First-principles data

triclinic (HF)$_3$(NF$_3$) (space group P1, triclinic); r2SCAN+rVV10; magnetic moment 0.00 μB per formula unit
hexagonal RbPbVO$_4$ (space group P6$_3$, hexagonal); r2SCAN meta-GGA; magnetic moment 0.00 μB per formula unit
monoclinic Cs$_3$Ba$_2$PuO$_6$ (space group C2/m, monoclinic); r2SCAN meta-GGA; total spin moment 0.00 μB/formula unit
trigonal MoMnSb$_2$ (space group P$\bar{3}$m1, trigonal); r2SCAN+rVV10 (remark: the magnetic order is undecided); net magnetic moment 0.00 μB/formula unit
trigonal LiScCdP$_2$ (space group P3m1, trigonal); r2SCAN+rVV10; magnetic moment 0.00 μB/formula unit
rhombohedral SrMn$_2$(PO$_4$)$_2$ (space group R$\bar{3}$, rhombohedral); r2SCAN+U; total spin moment 0.00 μB per formula unit
hexagonal MoMnCdAl$_9$ (space group P$\bar{6}$m2, hexagonal); LAK (remark: another spin order may be lower); total spin moment per formula unit 2.60 μB
LiCoO2 (space group I-42d); r2SCAN meta-GGA; net magnetic moment per formula unit 0.00 μB
tetragonal BaMg$_2$F$_6$ (space group P4/mmm, tetragonal); r2SCAN meta-GGA; total spin moment 0.00 μB per formula unit
CoBe (space group Pm-3m); DFT (PBEsol); total spin moment 0.4 μB per formula unit
rhombohedral CdV$_3$O$_7$ (space group R$\bar{3}$, rhombohedral); PBE+U; magnetic moment per formula unit 0.00 μB
orthorhombic Co$_6$Fe$_3$Al$_2$In (space group Immm, orthorhombic); DFT (PBEsol) (remark: another spin order may be lower); total spin moment 14.99 μB/formula unit
rhombohedral Cr$_3$MnSi$_4$ (space group R3, rhombohedral); DFT (PBE); net moment 3.47 μB per formula unit
orthorhombic Sr$_3$CuZn$_2$Si$_3$ (space group Cmcm, orthorhombic); r2SCAN meta-GGA; net moment per formula unit 0.00 μB
MgV2O3 (space group P-3m1); r2SCAN+rVV10; net moment 0.00 μB/formula unit
CrMn2Ru (space group Fm-3m); r2SCAN meta-GGA; total magnetic moment 4.07 μB per formula unit
hexagonal Ti$_6$PdSb$_2$ (space group P$\bar{6}$2m, hexagonal); DFT (PBEsol); net moment 0.00 μB/formula unit
rhombohedral RuNi$_2$AgCu$_4$ (space group R$\bar{3}$m, rhombohedral); DFT (PBEsol) (remark: another spin order may be lower); total magnetic moment per formula unit 1.44 μB
orthorhombic FeNi$_3$B$_2$ (space group Fmm2, orthorhombic); DFT (PBEsol) (remark: not the ground state); magnetic moment 1.79 μB/formula unit
monoclinic PuS$_2$Br$_2$ (space group C2/m, monoclinic); r2SCAN+rVV10; total magnetic moment per formula unit 0.00 μB
tetragonal BaCdSb$_2$ (space group P4$_2$/mmc, tetragonal); r2SCAN meta-GGA; total magnetic moment 0.00 μB/formula unit
cubic FeNi (space group Pm$\bar{3}$m, cubic); WC; magnetic moment 3.52 μB per formula unit
NiSiO3 (space group R-3); r2SCAN meta-GGA (remark: other calculations of this phase find no net moment); net moment 2.0 μB/formula unit
orthorhombic YBiCr$_2$O$_8$ (space group F222, orthorhombic); r2SCAN+U; magnetic moment 2.00 μB per formula unit